formula; symmetry; case; functional; remark; result
Sc2Se3; Fddd; As on Se's site, site 32h at 0.12 0.37 0.21, in the growth that favours it most; r²SCAN with HSE06 band edges; further charges may be stable; defect formation energy at mid-gap 1.01 eV
orthorhombic titanium tungsten molybdenum silicide (TiWMo₂Si₈); #47; -; HSEsol; -; density of states within about 0.4 eV of the Fermi energy 0.182 states/eV per atom
rhombohedral sodium dysprosium thulium selenide (Na₄Dy₃TmSe₈); #166; -; r²SCAN+rVV10; -; "energy above the convex hull 1 meV/atom; mass density 5.77 g/cm3"
NbCu2; P6/mmm; -; r2SCAN; -; "λ 0.19; percentage of the electron-phonon coupling constant λ from the three lowest branches 39 %; superconducting transition temperature 0.00 K; superconducting critical temperature Tc (anisotropic calculation) 0.00 K; electronic heat capacity coefficient renormalised by electron-phonon coupling 2.1 mJ/(K² mol of formula units); total DOS at the Fermi level (both spins) 0.25 per eV per atom"
monoclinic Rb₃BP₂; #15; -; r²SCAN+rVV10; -; "occupation n_4p per Rb atom 6.0; VBM-referenced center of mass of the occupied Rb 4p partial DOS -11.59 eV; occupation n_2p per B atom 2.6; occupation n_3p per P atom 4.2; VBM-referenced center of mass of the occupied P 3p partial DOS -1.46 eV"
MgHfP2; R-3m; -; r2SCAN; -; density of states at the Fermi energy 0.13 per eV per atom
a-Si₆₃C₂₃H₁₄ (mass density 2.222 g cm⁻³); -; -; r²SCAN+rVV10; "a learned potential made the glass; this method failed its lab check; its conductivities tend to be low"; "diffuson thermal conductivity (Allen-Feldman) at 300 K 0.666 W/(m K); thermal diffusivity (300 K) 0.379 mm²/s"
monoclinic barium titanium oxide (BaTi₅O₁₁); #14; interstitial O, in the growth environment that most promotes this defect; r²SCAN with HSE06 band edges; further charges may be stable; defect formation energy at mid-gap 2.29 eV
tetragonal BiCuOS; #129; -; r²SCAN + spin-orbit coupling; The undoped crystal's own electrons and holes change the coefficient by 10 μV/K or more up to 10¹⁹ per cm³ at 600 K and up to 10²⁰ at 900 K, and the second set's often at heavier doping and lower temperature too. Those values, of which some even have their sign reversed, hang on the gap, and on giving electrons and holes the same relaxation time. r2SCAN usually makes a gap too narrow. HSE06 gives these bands a gap of 0.97 eV; "electrical conductivity per relaxation time σ/τ of the undoped material at 300 K 0.0024 ×10¹⁸ per Ω m s; electrical conductivity per relaxation time σ/τ of the undoped material at 600 K 0.24 ×10¹⁸ per Ω m s; electrical conductivity per relaxation time σ/τ of the undoped material at 900 K 1.4 ×10¹⁸ per Ω m s"
orthorhombic lanthanum yttrium boride (LaY₃B₂₄); #65; -; r2SCAN; -; "450 nm reflectance 26 %; 550 nm reflectance 16 %; 633 nm reflectance 7 %; 650 nm reflectance 14 %"
monoclinic ZnAs₂; -; -; r²SCAN shifted to the HSE06 gap; -; "n(0) 3.29; optical permittivity ε_opt 10.8; 589 nm refractive index 3.73; double refraction at long wavelengths 0.257; 589 nm birefringence 0.419; direct-transition absorption onset at α = 1 × 10⁴ cm⁻¹ 1.03 eV"
ThBrCl3; Cmcm; -; r²SCAN+rVV10; -; "c-axis electron effective mass 2.0 m0; conduction-band effective mass along a 2.4 m0; electron effective mass me* along the b direction 18 m0"